Q: What does r2SCAN meta-GGA give for Ru-99 Moessbauer spectrometry of La₂RuCu₃Ge₄ (P4̄m2)?
A: The Ru isomer shift δ (vs. Ru metal) is -0.38 mm/s, the eQV_zz(Ru) is -0.46 mm/s, the EFG Vzz (Ru) is -5.96 ×10²¹ V/m² and the Ru-site field-gradient asymmetry parameter is 0.00.